Within DFT (r2SCAN), ordered Hg0.5Zn0.5S in Pmn21 (remark: signs depend on the cell's orientation) is found to have a piezoelectric charge constant (d15) of 15.8 pC/N, a piezoelectric charge constant (d24) of 13.3 pC/N, a piezoelectric charge constant (d31) of 4.7 pC/N, a piezoelectric charge constant (d32) of 2.6 pC/N and a piezoelectric charge constant (d33) of -7.0 pC/N.

CuCd2GaSe4 in I-4 (on the lattice of CuCd2GaS4) was studied in hybrid DFT (HSE06), where its lowest zone-center optical phonon frequency (negative if imaginary) equals 16.29 1/cm.

BaAu2Si in P63/mmc was studied in HISS, where its density of states N(E) averaged over approximately EF ± 0.2 eV equals 0.320 states/eV per atom.

Within r2SCAN+rVV10, SrMg5Sb4 in P-3m1 is found to have an effective mass of electrons in the (001) plane of 0.24 m₀ and an electron mass parallel to the c-axis of 1.0 m₀.

Ti6Co2Ni in Fmmm was studied in r2SCAN with spin–orbit coupling, where its m_orb(Co) for M ∥ c equals 0.038 μ_B, its m_orb(Ni) for M ∥ c equals 0.022 μ_B and its μ_orb of Co (spins ∥ a) equals 0.038 μ_B.

Sc2Mn5B4 in Fmmm was studied in DFT (r2SCAN), where its unscreened Drude plasma energy equals 2.65 eV, its lowest unscreened intraband plasma energy over electric-field directions equals 2.50 eV, its lowest plasmon energy equals 19.38 eV, its fraction of incident sunlight absorbed by an opaque specimen equals 47 %, its VLT (10 nm film) equals 26 % and its width of the photon-energy range with hyperbolic dispersion equals 0.00 eV.

BaAg2GaGe in P4/nmm was studied in DFT (r2SCAN), where its ε2 at 0.5 eV excluding the intraband (Drude) term equals 82, its ε2 at 0.75 eV excluding the intraband (Drude) term equals 41, its ε2 at 1 eV excluding the intraband (Drude) term equals 28, its ε2 at 1.25 eV excluding the intraband (Drude) term equals 24, its ε2 at 1.5 eV excluding the intraband (Drude) term equals 17 and its ε2 at 2 eV excluding the intraband (Drude) term equals 11.

Within DFT (r2SCAN), Zr6C5O in C2/m is found to have an electrical resistivity at 300 K of 16.0 μΩ-cm.

Cu2AgZn in Pmmn was studied in DFT (r2SCAN), where its mean Bader charge on copper atoms equals -0.01 e, its mean Bader charge on silver atoms equals -0.26 e and its mean Bader charge on zinc atoms equals 0.28 e.

Within DFT (r2SCAN), Ba3Zn3In8 in Immm is found to have a Fermi-level density of states of 0.29 per eV per atom.

Within hybrid DFT (HSE06), P-4m2 InGaP2(100) [zincblende (110)] on P-4m2 AlInP2(112) [zincblende (110)], fit 4 (remark: not checked against measurements) is found to have a valence band offset (InGaP2 relative to AlInP2) of 0.26 eV and a conduction band offset (InGaP2 relative to AlInP2) of -0.13 eV.

a cubic Cu3Au (111)/rhombohedral InSe (0001) junction was studied in r2SCAN+rVV10 (remark: this method failed a lab check: work of separation), where its work of separation equals 0.66 J/m2.